First-principles data

r²SCAN+U run on triclinic FeVO4 in P-1 finished: net magnetic moment = 0.00 μB per formula unit
rev-vdW-DF2 run on monoclinic CrPSe4 in C2/m (remark: other calculations of this phase find no net moment) finished: net magnetic moment = 2.98 μB per formula unit